First-principles data

compound & space group & case & expt. & method & remark & result \\
\hline
LuBi$_2$O$_4$Cl & P4/mmm, no. 123 & - & - & r2SCAN & - & incompressibility 80 GPa \\
BaOsH$_9$ & P6$_3$/mmc, no. 194 & - & - & r2SCAN & - & ε′(633 nm) 4.1; imaginary part of the dielectric function at 633 nm 2.7 \\
SnTaV$_3$O$_{12}$ & R3c, no. 161 & - & - & r2SCAN & signs depend on the cell's orientation & linear electrooptic coefficient r33 (ionic term) 7.29 pm/V; linear electrooptic coefficient r51 (ionic term) 4.30 pm/V; linear electrooptic coefficient r13 (ionic term) 3.91 pm/V; linear electrooptic coefficient r22 (ionic term) 0.87 pm/V \\
D022 niobium trialuminide & I4/mmm, no. 139 & - & - & r2SCAN & - & 1D u$_{rms}$(Nb) at 0 K 0.031 angstrom; 1D u$_{rms}$(Al) at 0 K 0.049 angstrom \\
CoAl$_2$TeO$_8$ & Cmmm, no. 65 & - & - & HSEsol & - & largest local spin magnetic moment μ$_{spin}$ 0.770 Bohr magnetons \\
P-421c Pd4S(001) on Im-3m Ta(100) & - & - & - & r2SCAN+rVV10 & - & work of separation W$_{sep}$ 5.78 J/m²; shortest interfacial contact distance 2.60 angstrom; contact potential 0.87 eV \\
V3OF7 & C2221 & - & - & HSE06 & - & size of the largest magnetic moment inside any vanadium atomic sphere 1.55 Bohr magnetons; size of the largest magnetic moment inside any oxygen atomic sphere 0.17 Bohr magnetons \\
AmI$_2$ (americium(II) iodide) & P2$_1$/c, no. 14 & temperature: 300 K & - & r2SCAN+rVV10 & - & phonon thermal conductivity along the a axis 0.50 W m⁻¹ K⁻¹; phonon thermal conductivity along b 0.79 W m⁻¹ K⁻¹; lattice part of the thermal conductivity along c 0.62 W m⁻¹ K⁻¹ \\
YbRu2P2 & I4/mmm & - & - & r2SCAN & - & CIELAB lightness L* 73; colour parameter a* 2; b* coordinate in CIELAB colour space 1; CIELAB chroma 2 \\
HfNbBi & C2/m, no. 12 & - & - & r2SCAN & - & ρλ product along the least favorable axis 38.8 ×10⁻¹⁶ Ω m² \\
Fm$\bar{3}$m Ni(110) with a P$\bar{1}$ HfZrO$_4$(001) overlayer & - & - & - & r2SCAN+rVV10 & an idealized interface; this method failed its lab check & reciprocal of the frozen-ion interface capacitance per unit area 0.1 m²/F; EOT adder in the frozen-ion approximation 0.0 angstrom \\
P-6m2 TaN(11-20) on P-3m1 MgAl2C2(0001) & - & - & - & r2SCAN+rVV10 & this method failed a lab check: work of separation & work of separation W$_{sep}$ 2.94 J/m² \\
Pnnm CaBr$_2$(110) with a P4/mmm MnGa(101) overlayer & - & - & - & r2SCAN+rVV10 & this method failed a lab check: work of separation & work of separation W$_{sep}$ 0.289 J/m² \\
Ca2Ag7AuP4 & Pm & +2.4% biaxial strain in the (001) plane & - & PBEsol & - & mean atomic volume 18 A^3/atom \\
Sc3Mg2B4 & P-3m1 & - & - & r2SCAN & - & mean atomic volume 14 A^3/atom \\
YP$_7$ & P2$_1$/c, no. 14 & - & - & HSE06+SOC & - & intrinsic electrical conductivity divided by the relaxation time at 600 K 0.00020 ×10¹⁸ per Ω m s; intrinsic electrical conductivity divided by the relaxation time at 900 K 0.013 ×10¹⁸ per Ω m s \\
BaIn$_2$As$_2$ & P2/m, no. 10 & (210) facet, top layer In, then 2 In & - & r2SCAN+rVV10 & - & surface energy γ 0.6 J/m² \\
K$_2$TeBr$_4$I$_2$ & I4/m, no. 87 & - & - & SOGGA11 & - & θ$_D$^el 98.31 K \\
Ta$_2$Co & I4/mcm, no. 140 & under biaxial strain of +2% in the (110) plane & - & EAM (force field) & - & softest optical mode frequency at q = 0 (negative if unstable) 59.65 cm⁻¹ \\
Ag$_2$CuGaSe$_4$ & I$\bar{4}$, no. 82 & - & - & r2SCAN & - & elastic tensor component C$_{11}$ 68.7 GPa; elastic tensor component C$_{12}$ 63.5 GPa; elastic tensor component C$_{13}$ 56.7 GPa; elastic tensor component C$_{33}$ 65.3 GPa; elastic tensor component C$_{44}$ 13.3 GPa; elastic tensor component C$_{66}$ 20.0 GPa \\
alpha-cristobalite silica & P4$_1$2$_1$2, no. 92 & under biaxial strain of +2% in the (110) plane & unstrained SiO2 (amorphous, fused silica): band gap 9.0 eV (298 K) & PBEsol & - & calculated band gap E$_g$ 5.5 eV \\
Ag$_2$CdSiS$_4$ & Pc, no. 7 & - & - & r2SCAN+rVV10 & - & formation energy per atom -0.6 eV per atom \\
chalcopyrite CuBSe$_2$ & I$\bar{4}$2d, no. 122 & - & - & HSE06 & - & calculated E$_g$^dir 2.39 eV; calculated band-gap energy (incl. SOC) 2.36 eV \\
Sr$_3$ZnAl$_4$ & Pmmn, no. 59 & - & - & r2SCAN & - & ρλ product along the least favorable axis 119 ×10⁻¹⁶ Ω m² \\